Calculated properties

* La₄ZnAl₃ in Amm2, orthorhombic: r2SCAN meta-GGA net magnetic moment 0.00 μB/formula unit
* Ti₅Pt in Cmmm, orthorhombic: r2SCAN meta-GGA net magnetic moment 0.00 μB/formula unit